Calculated properties

compound; symmetry; case; theory; result; measured
Rb2NpBr4Cl2; C2/m, monoclinic; -; r²SCAN+rVV10; "effective density of states in the valence band at room temperature 1.9e+20 cm⁻³; E(VB) − E(VB−1) in the spin channel of the valence-band maximum 0.01 eV; E_VBM − E_VBM(opposite spin) 0.70 eV"; -
HfS2; Pnma; -; HISS; calculated bandgap energy 1.76 eV; HfS2 (P-3m1): band gap 1.96 eV
ScOBr; C2/m; -; r²SCAN+D3(BJ); "density 3.976 g/cm^3; mean nearest-neighbor separation 2.331 Å; unit-cell edge length a 17.84 Å; length of lattice vector b 3.749 Å; lattice constant c 7.050 Å; β (conventional cell) 93.51 °"; -
ScZrCu6; Pmm2, orthorhombic; -; r2SCAN meta-GGA; "CIE 1976 lightness 76; a* coordinate in CIELAB color space 3; b* value 1; chroma in the CIE L*a*b* colour space 3"; -
K3SrCe2S6; C2/m, monoclinic; -; HSE06 hybrid DFT; max. abs. magnetic moment per Ce atom (within atomic spheres) 0.63 μB; -
Ba5Sb4; Cmce, orthorhombic; C(Sb), Wyck. 8f, x/a = 0, y/b = 0.11, z/c = 0.61; r²SCAN+rVV10 with HSE06 band edges; "(0/1-) CTL above the VBM 0.45 eV; (0/1-) CTL below the CBM 0.27 eV"; -
Rb2PaSi3O9; P63/m; -; r2SCAN meta-GGA; atomic volume 16.1 Å³/atom; -
CsFeTi2O6; C2/c; -; r²SCAN+U shifted to the HSE06 gap; "direct absorption edge (α = 1 μm⁻¹) 4.09 eV; calculated absorption onset relative to the band gap 0.12 eV; direct absorption edge (α = 10 μm⁻¹) 4.36 eV; α at 589 nm (direct transitions only) 0.00 per μm; ideal solar cell efficiency for a 0.5 μm thick absorber with direct absorption only 0.0 %"; -
PdAlCr4S8; I-4m2, tetragonal; -; r2SCAN meta-GGA; K0 96 GPa; -
Pt2AuZn; P4/mmm, tetragonal; -; PET-OMat-S (machine-learned potential); atomic volume 15.7 Å³/atom; -
CsRb2InI6; R3; -; evGW@r²SCAN; calculated smallest direct gap 4.724 eV; -
Ga3AlN4; I-42m, tetragonal; [001] axis strained by -4.5%, remaining dimensions unchanged; CHGNet 0.3.0 (machine-learned potential); lowest zone-center optical phonon frequency (negative if imaginary) 167.2 cm-1; -